Calculated properties

| formula | space group | system | method | result |
|---|---|---|---|---|
| RhPdAgSn | F-43m | - | DFT (r2SCAN) | intraband plasma frequency 6.00 eV; Fermi velocity v_F (rms) 6.23 ×10⁵ m/s; electrical resistivity times electron MFP 9.76 ×10⁻¹⁶ Ω m² |
| Heusler TiPd2Sn | Fm-3m | (110) surface, 6.8 Å film | DFT (r2SCAN) | surface energy 1.4 J/m2 |